TiNi4Pt in F-43m, no. 216 / r2SCAN / Im ε_inter at ħω = 0.5 eV 89 / Im ε_inter at ħω = 0.75 eV 100 / Im ε_inter at ħω = 1 eV 69 / Im ε_inter at ħω = 1.25 eV 43 / Im ε_inter at ħω = 1.5 eV 40 / Im ε_inter at ħω = 2 eV 29
CaCuIn2 in Cmcm, no. 63 / r2SCAN / plasma frequency along the a axis 5.0 eV / ħω_p,b 4.3 eV / Drude plasma energy ħω_p in the c direction 4.2 eV
Ge7C in Pm, Ga substituting for Ge (site 3 of 7), 1 in 28 / PBEsol / electronic density of states near the Fermi level (within about 0.4 eV) 0.142 states/eV per atom
SnSb4Se7 in P-3m1, no. 164 / rev-vdW-DF2 / mean atomic volume 27.0 A^3/atom
1T-ZrTe2, [1-100] axis strained uniaxially by +4.5% / LDA (VWN) / electronic density of states near the Fermi level (within about 0.2 eV) 0.308 states/eV per atom / mean Fermi velocity ⟨vF⟩ 3.883 10⁵ m/s
Zr3NiIr2Ga2Al in Amm2, no. 38, Mössbauer hyperfine parameters of 193Ir / r2SCAN / δIS (Ir, rel. to Ir metal) 1.76 mm/s
LaOBr in P4/nmm, no. 129 / r2SCAN shifted to the HSE06 gap / direct-transition absorption onset at α = 1 × 10⁴ cm⁻¹ 5.95 eV / calculated excess of the optical onset over the energy gap 0.65 eV / direct-transition absorption onset at α = 10 × 10⁴ cm⁻¹ 6.23 eV / absorption coefficient at 589 nm from direct transitions 0.00 per μm / ideal solar conversion efficiency of a 0.5 micron thick PV cell without phonon-assisted absorption 0.0 %
MgInGaSe4 in I-4, no. 82 / r2SCAN+rVV10 / hole effective mass mh* in the (001) plane 1.7 m_e / c-axis hole effective mass 1.5 m_e